* Fe3CoB3 (#62): r2SCAN meta-GGA cell volume V (Z = 4) 236.0 Å³, volume per atom 8.430 Å³